Compound	Symmetry	Case	Method	Remark	Result	measured
amorphous Zn40Sn39Mg21 oxide	-	-	r2SCAN+rVV10	a learned potential made the glass	average Born effective charge of Mg 2.10 e; average Born effective charge of O -2.03 e; average Born effective charge of Sn 3.88 e; average Born effective charge of Zn 2.17 e	-
MnAl5	C2/m	-	r2SCAN	-	magnetic moment 0.0 μ_B/atom	-
CsKCa2Sb2	P4mm	-	r2SCAN	-	highest phonon frequency at q = 0 for the cell used in the calculation 225.8 cm-1	-
Tl2BaPbCl6	P21/c	-	r2SCAN+rVV10	-	mean Bader basin volume V_Bader of Tl 31.9 Å^3; mean Bader basin volume V_Bader of Ba 27.1 Å^3; mean Bader basin volume V_Bader of Pb 23.8 Å^3; mean Bader basin volume V_Bader of Cl 34.5 Å^3	-
HfTi2Pt9	P4/mmm	-	r2SCAN	-	mean Bader basin volume V_Bader of Hf 11.3 Å^3; mean Bader basin volume V_Bader of Ti 8.9 Å^3; mean Bader basin volume V_Bader of Pt 17.3 Å^3	-
V4RhAu3	I4/mmm	on the lattice of Ta4RhAu3	PBEsol	-	average nearest-neighbor distance 2.812 Å; average distance from the V site to its 12 nearest neighbors 2.855 Å	-
La6As5F	C2/m	-	r2SCAN+rVV10	-	real permittivity ε′ at 633 nm 9.1; imaginary relative permittivity (2nk) at 633 nm 5.1	-
SrIrAl11	C2/m	-	r2SCAN	-	energy width ΔE of the hyperbolic window 0.00 eV; mean imaginary part of the interband dielectric function from 800 to 2500 nm 70	-
Cs2NaMnBr6	P-3m1	-	r2SCAN+U+rVV10	-	magnetic moment 0.4 μ_B/atom	-
γ-tin(IV) nitride	-	on the r2SCAN structure	G₀W₀@r2SCAN	-	computed bandgap 1.6 eV	band gap = 1.55 eV (γ, spinel)
V2Se3(001)	P-1	7.8 Å film	PBEsol	not the ground state	density of states within about 0.2 eV of the Fermi energy 0.579 states/eV per atom; spin polarization near the Fermi level 41.97 %; largest on-site spin moment 1.649 μ_B	-
AlGeO3	P-31m	-	r2SCAN	-	lowest zone-centre optic mode frequency (negative when imaginary) 203.9 cm-1; κl,avg (300 K) 45.45 W/(m·K); in-plane (⊥ c) lattice thermal conductivity at 300 K 51.69 W/(m·K); c-axis phonon thermal conductivity κph at T = 300 K 32.95 W/(m·K); directionally averaged lattice thermal conductivity at 300 K without isotope scattering 47.22 W/(m·K)	-
CuNb	Pm-3m	-	MACE-MPA-0 (machine-learned potential)	without LO-TO splitting	highest optical phonon frequency at Γ 186 cm-1	-
LaBi2F11	Ibam	-	r2SCAN	-	percentage of solar radiation absorbed by an opaque slab 73 %; visible light transmission (VLT) through a 10 nm film 98 %; energy width ΔE of the hyperbolic window 0.90 eV; mean imaginary part of the interband dielectric function from 800 to 2500 nm 5.3	-
CdNiSn2N4	P2221	2 + 2 superlattice	HSE06	-	magnetic moment 0.2 μ_B/atom	-
Ti2NbMn	P4/mmm	-	r2SCAN	-	number of electrons in occupied 3d states per Ti atom 2.9; barycentre of the filled part of the Ti 3d band referenced to the Fermi energy -1.61 eV; number of electrons in occupied 4d states per Nb atom 4.5; barycentre of the filled part of the Nb 4d band referenced to the Fermi energy -1.59 eV; number of electrons in occupied 3d states per Mn atom 6.0; barycentre of the filled part of the Mn 3d band referenced to the Fermi energy -1.34 eV	-